DFT results

| crystal | space group | functional | result |
|---|---|---|---|
| In4AtBr3 | #65 | r2SCAN+rVV10 | electron density of states mass 0.34 m_e; effective density of conduction states at 300 K 5.1e+18 per cm³; distance to the next conduction band 0.08 eV; hole mass 0.24 m_e; hole density of states mass 0.32 m_e; effective density of valence states at 300 K 4.5e+18 per cm³ |
| TlTcO3 | Pm-3m | PBEsol+DMFT at 600 K | magnetic ions' share of the states at the poorer edge of the gap by DMFT, taken as 0 if there is no gap or a wide band sets it 0.00 % |